Simulation summary

| compound | space group | system | theory | remark | result |
|---|---|---|---|---|---|
| ZrCo3B2 | R-3m, no. 166 | Zr-site Hf (Hf_Zr) (site 1 of 2), substitution level 1/6 | MS0 | - | mean density of states in a window of roughly ±0.4 eV centred on E_F 0.470 states/eV per atom |
| Na2SiO2(OH)2·4H2O | P-1, no. 2 | missing O atom (v_O), most favourable growth environment for this defect, position 2i, (x, y, z) = (0.38, 0.15, 0.16) | r2SCAN+rVV10 with HSE06 band edges | further charges may be stable | charge-state +1 formation energy (E_F at the VB maximum) 0.98 eV; charge-state 0 formation energy (E_F at the VB maximum) 2.41 eV |